Simulation summary

Compound; Method; Share of the lattice thermal conductivity that is tunnelling between modes at 300 K by the Boltzmann equation in r2SCAN [%]; Ratio of the best direction's lattice thermal conductivity to the worst's at 300 K by the Boltzmann equation in r2SCAN; Lattice thermal conductivity in its worst direction at 300 K by the Boltzmann equation in r2SCAN [W/(m K)]; Mean width of the phonons, as a share of their frequency, at 300 K by the Boltzmann equation in r2SCAN [%]; Mean lattice thermal conductivity in r2SCAN at 300 K [W/(m K)]
cubic double perovskite Ba2MgWO6; Boltzmann equation in r2SCAN; 4.00; 1.00; 7.58; 1.60; 7.58